Simulation summary

triclinic H$_{3}$F$_{2}$ in P1; vdW-DF-cx (remark: doubtful: it relaxed to a cell whose proportions differ from the given one's by over 8%); unit cell volume 115.1 Å³; number of atoms in the cell 10
triclinic GaIn$_{2}$As$_{2}$Sb in P1; r2SCAN; unit cell volume (Z = 1) 171.3 Å³; volume per atom 28.54 Å³
CaCu5-type LaCo5 in P6/mmm; PET-OMat-S (machine-learned potential); unit cell volume (6 atoms) 86.90 Å³
orthorhombic iridium monoboride in Cmcm; r2SCAN; unit cell volume 91.89 Å³; number of formula units Z 4
cubic ZnIrTiMg in F-43m; optPBE-vdW; unit cell volume 248.4 Å³; number of formula units Z 4; volume per atom 15.53 Å³
Ru2Ir in Cmcm; r2SCAN; unit cell volume 164.6 Å³; number of atoms in the cell 12
Mg6SiSnGe in Imm2; PBEsol; unit cell volume (Z = 2) 407.5 Å³
monoclinic ordered Sn$_{0.5}$Si$_{0.5}$O$_{2}$ in P2$_{1}$/c; PBEsol+U; unit cell volume 119.8 Å³; number of atoms in the cell 12; volume per atom 9.980 Å³
C14 Os$_{2}$Y in P6$_{3}$/mmc; MS2; unit cell volume 211.1 Å³; number of formula units Z 4
monoclinic osmium digermanide in C2/m; HSE06; unit cell volume (12 atoms) 185.9 Å³
tetragonal Nd$_{3}$Li$_{6}$C in I4/mmm; r2SCAN+rVV10; unit cell volume (20 atoms) 479.8 Å³; volume per atom 23.99 Å³
ZrGeSi2O8 in Pm; PET-OMAD-S+D3(BJ) (machine-learned potential); unit cell volume 111.5 Å³; number of formula units Z 1
cubic In$_{4}$PN$_{3}$ in P-43m; PBEsol; unit cell volume (8 atoms) 141.5 Å³
monoclinic FeCrZr in C2/m; r2SCAN; unit cell volume (Z = 4) 187.1 Å³
Ra2Zn2Sb2O in P63/mmc; r2SCAN+rVV10; unit cell volume (Z = 2) 386.1 Å³
Ta2SiP in P4mm; PBEsol; unit cell volume 60.76 Å³; number of formula units Z 1; volume per atom 15.19 Å³
Sr5Sn2P6 in Pbam; r2SCAN; unit cell volume 705.9 Å³; number of atoms in the cell 26
trigonal AlGaInAs$_{3}$ in P3m1; MACE-MPA-0 (machine-learned potential); unit cell volume 307.0 Å³; number of atoms in the cell 12; volume per atom 25.58 Å³
tetragonal SnPd$_{4}$Ba$_{2}$As$_{3}$ in P-4m2; r2SCAN; unit cell volume 218.6 Å³; number of atoms in the cell 10; volume per atom 21.86 Å³
cubic Au$_{3}$W in Fm-3m; EAM (force field); unit cell volume 278.7 Å³; number of formula units Z 4
V8Se3S in I4mm; rVV10; unit cell volume 385.8 Å³; number of atoms in the cell 24
orthorhombic La$_{2}$Pb$_{2}$O$_{7}$ in Imma; r2SCAN; unit cell volume 667.9 Å³; number of formula units Z 4
monoclinic PtTe$_{4}$ in C2/m; r2SCAN+rVV10; unit cell volume (Z = 2) 266.4 Å³; volume per atom 26.64 Å³
tetragonal Ga$_{2}$Rh$_{4}$ScY in P4/mmm; r2SCAN; unit cell volume 125.0 Å³; number of formula units Z 1